DFT results

Compound	Space group	Functional	Result
Sr<sub>2</sub>PtZnN	P4/mmm	GGA-PBEsol	conventional cell volume 109.5 Å³; number of formula units Z 1
Ta<sub>4</sub>W<sub>3</sub>Ru	Pmmm	r²SCAN	conventional cell volume (Z = 1) 131.8 Å³; volume per atom 16.48 Å³
Sb<sub>2</sub>Te<sub>3</sub>	R-3m	HSE06+D3	conventional cell volume (hexagonal axes, 15 atoms) 456.4 Å³
BaLaTe<sub>2</sub>	R-3m	MACE-MPA-0 (machine-learned potential)	conventional cell volume (hexagonal axes) 457.6 Å³; number of atoms in the cell 12
Cd<sub>3</sub>ZnSTe<sub>3</sub>	R3m	Stillinger-Weber (force field)	conventional cell volume (hexagonal axes) 722.5 Å³; number of formula units Z 3
W<sub>3</sub>MoO<sub>12</sub>	P4	r²SCAN	conventional cell volume 216.6 Å³; number of formula units Z 1
In<sub>3</sub>GaSe<sub>4</sub>	I-42m	PW91	conventional cell volume (16 atoms) 453.9 Å³
Zr3MoAl2N2	P3m1	r2SCAN+D3(BJ)-ATM	conventional cell volume 123.1 Å³; number of atoms in the cell 8
Pb5SnTe6	C2/m	HSE	conventional cell volume (24 atoms) 819.8 Å³
Sc3Pt2Ga	Immm	SevenNet-0 (machine-learned potential)	conventional cell volume 229.5 Å³; number of formula units Z 2; volume per atom 19.12 Å³
SrAl<sub>2</sub>PtPb	Fmm2	DFT-LDA	conventional cell volume 438.4 Å³; number of formula units Z 4
B1 SiC	-	GGA-PBE	conventional cell volume (Z = 4) 66.73 Å³
In	R-3m	GGA-PBE	conventional cell volume (hexagonal axes, 3 atoms) 84.33 Å³
Os<sub>9</sub>Zn<sub>2</sub>B<sub>8</sub>	R3m	GGA-PBE	conventional cell volume (hexagonal axes) 635.6 Å³; number of atoms in the cell 57
PbC3	P-4m2	BLYP	conventional cell volume 53.50 Å³; number of atoms in the cell 4
Ba<sub>2</sub>TiNbO<sub>6</sub>	P4/mmm	MACE-MPA-0 (machine-learned potential)	conventional cell volume (10 atoms) 137.9 Å³
YIrO<sub>4</sub>	P2<sub>1</sub>/c	GGA-PBEsol	conventional cell volume 285.9 Å³; number of formula units Z 4
Hg<sub>2</sub>SSe	Cm	PET-OMat-S (machine-learned potential)	conventional cell volume (16 atoms) 462.4 Å³; volume per atom 28.90 Å³
LaNi4As2	P42/mnm	GGA-PBE	conventional cell volume (Z = 2) 210.7 Å³
Hf3ZrIn4N8	I4mm	GGA-PBEsol	conventional cell volume 388.1 Å³; number of formula units Z 2; volume per atom 12.13 Å³
ErAgS2	I41md	GGA-PBEsol	conventional cell volume 325.6 Å³; number of formula units Z 4
La<sub>4</sub>PSbBi<sub>2</sub>	P2/m	r²SCAN	conventional cell volume 273.3 Å³; number of formula units Z 1; volume per atom 34.16 Å³
Bi<sub>2</sub>OS<sub>2</sub>	P4/nmm	r2SCAN+D3(BJ)	conventional cell volume 216.5 Å³; number of atoms in the cell 10
TaPd<sub>4</sub>	I4/m	r²SCAN	conventional cell volume 152.0 Å³; number of atoms in the cell 10; volume per atom 15.20 Å³
wurtzite CdSe	P6<sub>3</sub>mc	GGA-PBEsol	conventional cell volume 112.1 Å³; number of atoms in the cell 4
AgScSnO<sub>4</sub>	I-4	r2SCAN+D3(BJ)	conventional cell volume (14 atoms) 247.1 Å³
NaV<sub>2</sub>O<sub>4</sub>	C2/c	MS2	conventional cell volume 328.2 Å³; number of atoms in the cell 28
Cs<sub>2</sub>KNiF<sub>6</sub>	Fm-3m	TM	conventional cell volume 695.2 Å³; number of atoms in the cell 40; volume per atom 17.38 Å³
AuGaS<sub>2</sub>	R-3m	r2SCAN+D3(BJ)	conventional cell volume (hexagonal axes) 237.5 Å³; number of formula units Z 3; volume per atom 19.80 Å³
Rb<sub>2</sub>Na<sub>2</sub>ZrS<sub>3</sub>Se	P1	DFT-LDA	conventional cell volume 287.9 Å³; number of formula units Z 1; volume per atom 31.99 Å³
Pd<sub>2</sub>AgCu<sub>3</sub>	P4/mmm	PET-OMat-S (machine-learned potential)	conventional cell volume (Z = 1) 83.87 Å³
half-Heusler ErPtBi	-	r²SCAN	conventional cell volume (Z = 4) 298.0 Å³; volume per atom 24.84 Å³